First-principles data

Calculations on orthorhombic TaKB<sub>2</sub>O<sub>6</sub> (space group Pmn2<sub>1</sub>) with r2SCAN yield a conventional cell volume of 269.6 Å³ and a number of atoms in the cell of 20.
Calculations on rhombohedral GaInO<sub>3</sub> (space group R-3) with SevenNet-l3i5 (machine-learned potential) yield a volume of the unit cell (hexagonal axes) of 348.2 Å³ and a number of formula units Z of 6.
With r2SCAN, we obtain for orthorhombic InBiS<sub>2</sub>Te (space group Imm2) a unit cell volume (Z = 4) of 723.4 Å³.
Calculations on tetragonal Mg<sub>2</sub>TeS (space group P4/mmm) with PET-OMAD-S (machine-learned potential) yield a volume of the unit cell of 87.26 Å³, a number of formula units Z of 1 and a volume per atom of 21.81 Å³.